DFT results

PBEsol predicts that TiPtSi2 (space group Pmmm) (-3.6% strain applied along the [010] axis) has a d_max from Si to its first coordination shell of 2.844 Å and a mean lateral strain ε_lat of 1.990 %.